Calculated properties

Compound  Symmetry  Method  Density of electronic states g(E) within roughly 0.2 eV on either side of the Fermi level [states/eV per atom]  Spin polarization around the Fermi energy [%]  G$_{H}$ [GPa]  Young's modulus (Voigt–Reuss–Hill average) [GPa]  Second-order elastic constant C$_{11}$ [GPa]  Second-order elastic constant C$_{12}$ [GPa]
CrWZr$_{4}$  P4/mmm  GGA-PBEsol  1.468  -7.83  27.59  76.80  187.3  93.35